GeSi11C12 (space group P3m1, #156) by HSE06+D3 → unit cell volume 488.6 Å³, number of atoms in the cell 48
Nb3Pd (space group Cmmm) by r²SCAN+rVV10 → unit cell volume (Z = 2) 137.6 Å³
KLi2As (space group Pmmn, #59) by DFT-PBEsol → unit cell volume (8 atoms) 182.6 Å³
HfCo2Ga (space group Fm-3m) by HSE12 (remark: doubtful) → unit cell volume 237.7 Å³, number of formula units Z 4
LaAgNiZn (space group R3m, #160) by vdW-DF → unit cell volume (hexagonal axes) 258.7 Å³, number of atoms in the cell 12
Mg2NbRh4In (space group P4/mmm, #123) by SCAN+rVV10 → unit cell volume (Z = 1) 120.9 Å³
Ag2MgSnO4 (space group C2/c) by r²SCAN+rVV10 → unit cell volume (32 atoms) 422.1 Å³, volume per atom 13.19 Å³
Hf6Ni8Be15 (space group Fm-3m, #225) by DFT (r2SCAN) → unit cell volume 1304 Å³, number of formula units Z 4
Co3NiPd2 (space group Pm) by DFT (r2SCAN) → unit cell volume 73.56 Å³, number of atoms in the cell 6
TaIr (space group I41/amd, #141) by DFT-PBEsol → unit cell volume 125.6 Å³, number of formula units Z 4
Ag3Cd2 (space group P-3m1, #164) by DFT (r2SCAN) → unit cell volume 93.40 Å³, number of atoms in the cell 5
CdO (space group I4/mcm) by MACE-MPA-0 (machine-learned potential) → unit cell volume 286.3 Å³, number of atoms in the cell 16
Pd6In2B (space group P-62m) by DFT (r2SCAN) → unit cell volume 136.3 Å³, number of atoms in the cell 9
Mg3Al8Si3P14 (space group P1, #1) by DFT-PBEsol → unit cell volume (56 atoms) 1152 Å³
KPtH2 (space group P4/mmm, #123) by DFT (r2SCAN) → unit cell volume 56.80 Å³, number of atoms in the cell 4
ordered Hf0.5Zr0.5Cu (space group P4mm, #99) by MACE-MPA-0 (machine-learned potential) → unit cell volume 68.55 Å³, number of atoms in the cell 4, volume per atom 17.14 Å³